[MACE-MPA-0 (machine-learned potential)] ordered Mg₀.₅Zn₀.₅Ga₂O₄ in F-43m: cell volume V = 603.6 Å³, number of atoms in the cell = 56, volume per atom = 10.78 Å³
[PBEsol] Ga1 In1 Li2 Se4 in I-4: cell volume V = 390.3 Å³, number of formula units Z = 2
[PBE] Mn3 Rb2 Se4 in Ibam: cell volume V = 991.8 Å³, number of atoms in the cell = 36
[EAM (force field)] Pt3 Ta1 in P4/mmm (remark: doubtful: it relaxed to a cell whose proportions differ from the given one's by over 8%): cell volume V (4 atoms) = 63.11 Å³
[r2SCAN] Ba1 Mn2 Sb2 in I4/mmm: cell volume V = 281.7 Å³, number of formula units Z = 2
[PET-OMAD-S (machine-learned potential)] Cu1 Li2 Sn1 in F-43m: cell volume V (Z = 4) = 239.3 Å³, volume per atom = 14.95 Å³
[revPBE] Fe1 O2 Zn1 in C2/m (remark: not the ground state): cell volume V = 82.53 Å³, number of formula units Z = 2, volume per atom = 10.32 Å³
[r²SCAN+rVV10] La6 Pd1 Sb2 in P-62m: cell volume V (9 atoms) = 282.2 Å³
[rev-vdW-DF2] Bi1 Hf3 Se1 in P4/nmm: cell volume V = 229.1 Å³, number of formula units Z = 2
[vdW-DF] Ca1 H2 S2 in P-3m1: cell volume V (Z = 1) = 103.9 Å³
[PBE] N5 Sc4 Y1 in R-3m: cell volume V (hexagonal axes) = 365.1 Å³, number of atoms in the cell = 30
[r2SCAN] B1 Ga2 Ir3 Mn3 in P-62m: cell volume V = 118.7 Å³, number of atoms in the cell = 9
[r2SCAN] FeF3 in P6/mmm: cell volume V = 185.3 Å³, number of atoms in the cell = 12
[r²SCAN+rVV10] Lu4 Pt3 Sb4 in P-43m: cell volume V = 260.0 Å³, number of formula units Z = 1
[MACE-MPA-0 (machine-learned potential)] TiNbCAs in P4/mmm: cell volume V = 56.31 Å³, number of atoms in the cell = 4
[PBEsol] ordered Sr₀.₅Ca₀.₅AgAs in P-3m1: cell volume V = 136.7 Å³, number of atoms in the cell = 6
[r²SCAN+U] LiNbO3-type MgTiO₃ in R3c: cell volume V (hexagonal axes, Z = 6) = 306.0 Å³, volume per atom = 10.20 Å³
[PBE] Hf2 O10 Ti3 in R-3m: cell volume V (hexagonal axes) = 451.1 Å³, number of formula units Z = 3, volume per atom = 10.02 Å³
[vdW-DF-C09] Ga1 Hf1 Rh2 in I4/mmm: cell volume V = 122.0 Å³, number of formula units Z = 2
[r²SCAN+rVV10] La8Ru4I3 in R-3m: cell volume V (hexagonal axes, Z = 3) = 1484 Å³, volume per atom = 32.98 Å³
[r2SCAN] Ag1 H3 Rb1 in I4/mmm: cell volume V = 313.0 Å³, number of formula units Z = 4
[r2SCAN] NbMoCN in P3m1: cell volume V (Z = 1) = 42.60 Å³, volume per atom = 10.65 Å³
[WC] δ-Pd₂Al₃: cell volume V = 79.42 Å³, number of atoms in the cell = 5
[r2SCAN] Pb2HfO4 in P42/mbc: cell volume V (Z = 4) = 505.4 Å³